1. ordered CaMg1.5Zn0.5 (space group #194): r²SCAN plasma frequency 3.96 eV, rms Fermi velocity 5.37 ×10⁵ m/s, resistivity times mean free path 17.9 ×10⁻¹⁶ Ω m², lowest plasma frequency 3.80 eV, highest plasma frequency 4.26 eV, resistivity times mean free path along best axis 16.0 ×10⁻¹⁶ Ω m²
2. Mg6PdSn2 (space group #189): r²SCAN plasma frequency 5.01 eV, rms Fermi velocity 7.80 ×10⁵ m/s, resistivity times mean free path 16.6 ×10⁻¹⁶ Ω m², lowest plasma frequency 3.70 eV, highest plasma frequency 6.93 eV, resistivity times mean free path along best axis 9.76 ×10⁻¹⁶ Ω m²
3. YNiZn4 (space group #51): r²SCAN plasma frequency 4.14 eV, rms Fermi velocity 4.85 ×10⁵ m/s, resistivity times mean free path 15.1 ×10⁻¹⁶ Ω m², lowest plasma frequency 2.74 eV, highest plasma frequency 5.51 eV, resistivity times mean free path along best axis 9.09 ×10⁻¹⁶ Ω m²
4. SrMg2Ga (space group #63): r²SCAN plasma frequency 3.58 eV, rms Fermi velocity 5.13 ×10⁵ m/s, resistivity times mean free path 21.2 ×10⁻¹⁶ Ω m², lowest plasma frequency 3.13 eV, highest plasma frequency 3.93 eV, resistivity times mean free path along best axis 19.0 ×10⁻¹⁶ Ω m²
5. LaPtSb (space group P63/mmc): r2SCAN+rVV10 plasma frequency 1.80 eV, rms Fermi velocity 3.49 ×10⁵ m/s, resistivity times mean free path 64.2 ×10⁻¹⁶ Ω m², lowest plasma frequency 1.53 eV, highest plasma frequency 1.92 eV, resistivity times mean free path along best axis 56.9 ×10⁻¹⁶ Ω m²
6. TaZn3Ga3 (space group #166): r²SCAN plasma frequency 5.77 eV, rms Fermi velocity 10.5 ×10⁵ m/s, resistivity times mean free path 15.8 ×10⁻¹⁶ Ω m², lowest plasma frequency 5.03 eV, highest plasma frequency 6.10 eV, resistivity times mean free path along best axis 14.3 ×10⁻¹⁶ Ω m²
7. HfCrZn4 (space group #216): r²SCAN plasma frequency 2.70 eV, rms Fermi velocity 2.49 ×10⁵ m/s, resistivity times mean free path 20.1 ×10⁻¹⁶ Ω m², spin polarisation of current -100 %
8. Mg6Rh5Ag (space group #65): r²SCAN plasma frequency 5.15 eV, rms Fermi velocity 6.17 ×10⁵ m/s, resistivity times mean free path 12.4 ×10⁻¹⁶ Ω m², lowest plasma frequency 4.70 eV, highest plasma frequency 5.48 eV, resistivity times mean free path along best axis 11.2 ×10⁻¹⁶ Ω m²